First-principles data

formula; symmetry; functional; result
Sc2OsPt; Fm-3m; r2SCAN meta-GGA; "mean Sc Bader volume 9.6 Å^3; mean Os Bader volume 24.3 Å^3; mean Pt Bader volume 23.9 Å^3"
intermetallic Sr₂Zn₁₅In₂; R3̄m; r2SCAN meta-GGA; "mean Sr Bader volume 18.4 Å^3; mean Zn Bader volume 16.8 Å^3; mean In Bader volume 21.1 Å^3"
Y₈GeBi₃Te₄; R3̄m; r2SCAN+rVV10; "mean Y Bader volume 17.2 Å^3; mean Ge Bader volume 37.4 Å^3; mean Bi Bader volume 42.9 Å^3; mean Te Bader volume 42.0 Å^3"
intermetallic Sc₂Mg₂Au₃; R3̄m; r2SCAN meta-GGA; "mean Sc Bader volume 12.3 Å^3; mean Mg Bader volume 6.5 Å^3; mean Au Bader volume 35.2 Å^3"
ordered PbSe₀.₅S₀.₅; R3̄m; r2SCAN+rVV10; "mean Pb Bader volume 25.0 Å^3; mean Se Bader volume 31.9 Å^3; mean S Bader volume 28.4 Å^3"
intermetallic Mg₃PtAg₂; P4/mmm; r2SCAN meta-GGA; "mean Mg Bader volume 5.8 Å^3; mean Pt Bader volume 29.1 Å^3; mean Ag Bader volume 28.2 Å^3"
AlVO₄ (aluminium vanadate); P1̄; r2SCAN meta-GGA; "mean Al Bader volume 3.3 Å^3; mean V Bader volume 7.4 Å^3; mean O Bader volume 15.0 Å^3"
Mo3Se2S4; P-6m2; r2SCAN+rVV10; "mean Mo Bader volume 12.8 Å^3; mean Se Bader volume 23.0 Å^3; mean S Bader volume 22.7 Å^3"
K3Pm2TbS6; C2/m; r2SCAN+rVV10; "mean K Bader volume 20.8 Å^3; mean Pm Bader volume 18.5 Å^3; mean Tb Bader volume 16.4 Å^3; mean S Bader volume 33.8 Å^3"
CrNi6In; P4/mmm; r2SCAN meta-GGA; "mean Cr Bader volume 9.7 Å^3; mean Ni Bader volume 11.7 Å^3; mean In Bader volume 14.0 Å^3"
intermetallic EuNi₅In; R3̄m; r2SCAN meta-GGA; "mean Eu Bader volume 16.9 Å^3; mean Ni Bader volume 13.2 Å^3; mean In Bader volume 18.2 Å^3"
RbEuS₂ (rubidium europium sulfide); R3̄m; r2SCAN+rVV10; "mean Rb Bader volume 27.9 Å^3; mean Eu Bader volume 18.1 Å^3; mean S Bader volume 34.0 Å^3"
Ba5P2; C2/c; r2SCAN+rVV10; "mean Ba Bader volume 38.9 Å^3; mean P Bader volume 41.5 Å^3"
intermetallic ZrGa₃; I4/mmm; r2SCAN meta-GGA; "mean Zr Bader volume 15.0 Å^3; mean Ga Bader volume 17.9 Å^3"
intermetallic YNiPd; Imma; r2SCAN meta-GGA; "mean Y Bader volume 15.1 Å^3; mean Ni Bader volume 15.5 Å^3; mean Pd Bader volume 20.1 Å^3"
intermetallic Ni₁₃Zn₃; Amm2; r2SCAN meta-GGA; "mean Ni Bader volume 11.0 Å^3; mean Zn Bader volume 10.6 Å^3"